Calculated properties

[PBEsol+DMFT] CrB-type YCo (Cmcm): electronic heat capacity coefficient γ = 6.360 mJ/(mol K²)
[r2SCAN+rVV10] Eu2GaI (P2_1/m): energy above hull = 0.0 meV/atom, cohesive energy = 3.37 eV/atom, states at Fermi level = 0.48 per eV per atom, unenhanced Sommerfeld coefficient = 4.48 mJ/(mol K²), density = 6.69 g/cm³, formation energy with spin-orbit coupling = -1.047 eV/atom
[PET-MAD, harmonic, on a structure that the potential relaxed and DFT didn't] Li3O2 (C2/m): ratio of the lowest phonon gap's upper edge to its lower (1 if there is no gap) by a learned potential = 1.23, zero-point energy by a learned potential = 81.6 meV per atom, vibrational entropy at 298 K by a learned potential = 65.0 J/(mol K)
[r²SCAN] Al3AuRu2 (P4/mmm): energy above hull = 10 meV/atom, cohesive energy = 5.16 eV/atom, states at Fermi level = 0.21 per eV per atom, unenhanced Sommerfeld coefficient = 2.94 mJ/(mol K²), density = 9.47 g/cm³, formation energy with spin-orbit coupling = -0.701 eV/atom
[r²SCAN] ScSbSe3 (P21/m): lowest optical phonon at the zone centre (negative if imaginary) = 43.03 cm⁻¹, mean linear thermal expansion coefficient at 300 K = 5.259 10⁻⁶/K, mean Grüneisen parameter at 300 K = 0.160, heat capacity at constant pressure at 300 K = 119.55 J/(mol K), entropy at 298.15 K = 197.75 J/(mol K)
[PBEsol+DMFT] NiPt2Ru5 (R-3m): electronic heat capacity coefficient γ = 53.456 mJ/(mol K²)
[r²SCAN] As3CV5 (P6_3/mcm): energy above hull = 134 meV/atom, cohesive energy = 4.91 eV/atom, states at Fermi level = 0.59 per eV per atom, unenhanced Sommerfeld coefficient = 12.51 mJ/(mol K²), density = 7.10 g/cm³
[PBEsol+DMFT] MoSiTi (Ima2): electronic heat capacity coefficient γ = 3.996 mJ/(mol K²)
[r²SCAN] CaPtSb (Pnma): isochoric heat capacity (50 K) = 30.6 J/(mol K), isochoric heat capacity (100 K) = 55.8 J/(mol K), isochoric heat capacity (200 K) = 69.0 J/(mol K), isochoric heat capacity (298 K) = 72.0 J/(mol K), isochoric heat capacity (600 K) = 74.1 J/(mol K), isochoric heat capacity (1000 K) = 74.7 J/(mol K)
[r²SCAN] Ni3In with Zn on 2 of 18 Ni sites and Sn on 1 of 6 In sites: volume change on forming from the elements = -13.41 %, heat of formation = -0.1056 eV/atom, energy above competing phases = 0.0571 eV/atom
[PET-OMAD-S (machine-learned potential)] zinc-blende GeSi, pressure: 4.5 GPa: mean linear thermal expansion coefficient at 300 K = 2.116 10⁻⁶/K, mean Grüneisen parameter at 300 K = 0.351, heat capacity at constant pressure at 300 K = 42.54 J/(mol K), entropy at 298.15 K = 51.20 J/(mol K)
[PBEsol+DMFT] Co4Ga3V (Cmcm), pressure: 10 GPa: electronic heat capacity coefficient γ = 36.784 mJ/(mol K²)
[r²SCAN] YFe2SiC (Cmcm): energy above hull = 0.0 meV/atom, cohesive energy = 5.59 eV/atom, states at Fermi level = 0.35 per eV per atom, unenhanced Sommerfeld coefficient = 4.10 mJ/(mol K²), density = 5.89 g/cm³
[r2SCAN, harmonic] Mg2ScSn (P4/mmm): ratio of the lowest phonon gap's upper edge to its lower (1 if there is no gap) by r2SCAN = 1, zero-point energy by r2SCAN = 33.1 meV per atom, vibrational entropy at 298 K by r2SCAN = 126.0 J/(mol K)
[r2SCAN+rVV10] Cs2I6InYb (Fm-3m): cohesive energy = 2.92 eV/atom, states at Fermi level = 0.66 per eV per atom, unenhanced Sommerfeld coefficient = 15.5 mJ/(mol K²), density = 4.74 g/cm³, formation energy with spin-orbit coupling = -1.389 eV/atom
[PBEsol+DMFT at 600 K with a fixed double counting] C2MoTi2 (C2/m): magnetic ions' share of the states at the poorer edge of the gap by DMFT, taken as 0 if there is no gap or a wide band sets it = 0.00 %, electronic heat capacity coefficient by DMFT = 7.70 mJ/(mol K²)